DFT results

Formula	Symmetry	Case	Functional	Result	expt.
Ga2TeSe4	I4/m	-	r2SCAN+rVV10	u_rms,∥c(Ga, 298 K) 0.086 Å; rms displacement of Ga perpendicular to c at 298 K 0.115 Å; u_rms,∥c(Te, 298 K) 0.096 Å; rms displacement of Te perpendicular to c at 298 K 0.116 Å; u_rms,∥c(Se, 298 K) 0.100 Å; rms displacement of Se perpendicular to c at 298 K 0.107 Å	-
tetragonal AuCa2Sb	P4/mmm	-	r2SCAN+rVV10	Drude plasma energy ħΩ_p 4.08 eV; root-mean-square Fermi velocity 7.68 ×10⁵ m/s; λ × ρ_0 24.0 ×10⁻¹⁶ Ω m²; minimum plasma frequency 2.27 eV; Drude plasma energy (maximum over directions) 6.29 eV; ρλ along the most favorable axis 10.4 ×10⁻¹⁶ Ω m²	-
tetragonal Co2CeSi2	I4/mmm	no spin	r2SCAN	computed electronic band gap 0.00 eV	Co2CeSi2 (I4/mmm): band gap 0 eV (a metal, no gap)
alpha-AlCuCl4	-	-	r2SCAN shifted to the HSE06 gap	E_onset (direct absorption, α = 1/μm) 4.72 eV; computed absorption onset relative to the band gap 0.23 eV; E_onset (direct absorption, α = 10/μm) 5.96 eV; direct-transition absorption coefficient α(589 nm) 0.00 per μm; ideal solar cell efficiency η (thickness L = 0.5 μm, direct absorption) 0.0 %	-
BaCu2Al9	I41/amd	-	r2SCAN	interband contribution to ε_2 at 3 eV 14; interband contribution to ε_2 at 5 eV 4.4	-
orthorhombic InAgSbS4	Imma	(103) surface plane, terminated by Sb over 3 S	r2SCAN	workfunction 5.23 eV	-
trigonal SnAl2Ga3La3O14	P321	-	r2SCAN	maximum longitudinal piezoelectric stress coefficient 0.33 C m⁻²; maximum longitudinal piezoelectric coefficient d_33* 3.7 pC/N; maximum shear piezoelectric response d_shear 7.6 pC/N; hydrostatic d coefficient magnitude 0.0 pC/N; maximum g_33 over all directions 20.6 mV m/N; max. coupling kt² 0.3 %	-
Ti7GeO16	Pmmm	(100) surface	r2SCAN	specific surface energy 0.90 J/m²	-